{"compound": "Au1 Ga3 Mg3 Pd2", "space_group": "P6̄2m, no. 189", "method": "DFT-r2SCAN", "interband part of Im ε(ω) at a photon energy of 3 eV": 10, "interband part of Im ε(ω) at a photon energy of 5 eV": 4.8}
{"compound": "Cu2 La8 Mg1", "space_group": "C2/m, no. 12", "method": "DFT-r2SCAN", "interband part of Im ε(ω) at a photon energy of 3 eV": 8.4, "interband part of Im ε(ω) at a photon energy of 5 eV": 3.8}
{"compound": "Au1 Cu3 Zn2", "space_group": "C2/c, no. 15", "method": "DFT-r2SCAN", "interband part of Im ε(ω) at a photon energy of 0.5 eV": 83, "interband part of Im ε(ω) at a photon energy of 0.75 eV": 35, "interband part of Im ε(ω) at a photon energy of 1 eV": 20, "interband part of Im ε(ω) at a photon energy of 1.25 eV": 12, "interband part of Im ε(ω) at a photon energy of 1.5 eV": 7.5, "interband part of Im ε(ω) at a photon energy of 2 eV": 5.9}
{"compound": "Cu2 In7 Sr3", "space_group": "R3̄m, no. 166", "method": "DFT-r2SCAN", "interband part of Im ε(ω) at a photon energy of 3 eV": 10, "interband part of Im ε(ω) at a photon energy of 5 eV": 4.2}
{"compound": "In1 Pt4 Y1", "space_group": "F4̄3m, no. 216", "method": "DFT-r2SCAN", "interband part of Im ε(ω) at a photon energy of 3 eV": 14, "interband part of Im ε(ω) at a photon energy of 5 eV": 7.0}
{"compound": "Fe1 Ga2 Rh4 Y1", "space_group": "P4/mmm, no. 123", "method": "DFT-r2SCAN", "interband part of Im ε(ω) at a photon energy of 3 eV": 21, "interband part of Im ε(ω) at a photon energy of 5 eV": 6.7}
{"compound": "Ir1 La6 P2 Se3", "space_group": "C2/m, no. 12", "method": "r2SCAN+rVV10", "interband part of Im ε(ω) at a photon energy of 0.5 eV": 40, "interband part of Im ε(ω) at a photon energy of 0.75 eV": 18, "interband part of Im ε(ω) at a photon energy of 1 eV": 7.9, "interband part of Im ε(ω) at a photon energy of 1.25 eV": 5.4, "interband part of Im ε(ω) at a photon energy of 1.5 eV": 3.7, "interband part of Im ε(ω) at a photon energy of 2 eV": 2.0}
{"compound": "Mn2 Rh1 Ru1", "space_group": "P4/mmm, no. 123", "method": "DFT-r2SCAN", "interband part of Im ε(ω) at a photon energy of 0.5 eV": 99, "interband part of Im ε(ω) at a photon energy of 0.75 eV": 81, "interband part of Im ε(ω) at a photon energy of 1 eV": 44, "interband part of Im ε(ω) at a photon energy of 1.25 eV": 40, "interband part of Im ε(ω) at a photon energy of 1.5 eV": 34, "interband part of Im ε(ω) at a photon energy of 2 eV": 21}
{"compound": "Ga2 Sn1 Ta5", "space_group": "Fmmm, no. 69", "method": "DFT-r2SCAN", "interband part of Im ε(ω) at a photon energy of 0.5 eV": 64, "interband part of Im ε(ω) at a photon energy of 0.75 eV": 32, "interband part of Im ε(ω) at a photon energy of 1 eV": 28, "interband part of Im ε(ω) at a photon energy of 1.25 eV": 28, "interband part of Im ε(ω) at a photon energy of 1.5 eV": 24, "interband part of Im ε(ω) at a photon energy of 2 eV": 21}
{"compound": "Cu1 Ir4 Rh5", "space_group": "P4/mmm, no. 123", "method": "DFT-r2SCAN", "interband part of Im ε(ω) at a photon energy of 0.5 eV": 234, "interband part of Im ε(ω) at a photon energy of 0.75 eV": 110, "interband part of Im ε(ω) at a photon energy of 1 eV": 67, "interband part of Im ε(ω) at a photon energy of 1.25 eV": 52, "interband part of Im ε(ω) at a photon energy of 1.5 eV": 42, "interband part of Im ε(ω) at a photon energy of 2 eV": 36}
{"compound": "Ca3YSb2", "space_group": "Immm", "method": "r2SCAN+rVV10", "interband part of Im ε(ω) at a photon energy of 3 eV": 13, "interband part of Im ε(ω) at a photon energy of 5 eV": 7.5}
{"compound": "Al1 Ca2 In8", "space_group": "P4/mmm, no. 123", "method": "DFT-r2SCAN", "interband part of Im ε(ω) at a photon energy of 3 eV": 7.2, "interband part of Im ε(ω) at a photon energy of 5 eV": 3.2}